monoclinic BaHfSiO5 (space group C2/c, No. 15) by DFT-LDA -> unit-cell volume (32 atoms) 436.9 Å³, volume per atom 13.65 Å³
Al2Ga4Te3S3 (space group Cm) by r2SCAN+D3(BJ) -> unit cell volume (24 atoms) 612.5 Å³
Zn$_2$InN (space group Pmc2$_1$, orthorhombic) by DFT (r2SCAN) -> cell volume V (80 atoms) 1224 Å³
MgCu2Ag (space group P3) by DFT (r2SCAN) -> cell volume V (Z = 18) 1073 Å³
In4AlAs5 (space group R3m) by OFR2 -> unit-cell volume (hexagonal axes) 809.1 Å³, number of formula units Z 3
In$_4$N$_3$As (space group Pm, monoclinic) by hybrid DFT (HSE06) -> cell volume V (Z = 1) 145.1 Å³, volume per atom 18.14 Å³
LiBiCr$_4$O$_8$ (space group I$\bar{4}$m2, tetragonal) by SevenNet-l3i5 (machine-learned potential) (remark: doubtful) -> volume of the unit cell (Z = 2) 331.9 Å³
SiHBr$_3$ (space group P6$_3$, hexagonal) by rVV10 -> unit cell volume 283.7 Å³, number of atoms in the cell 10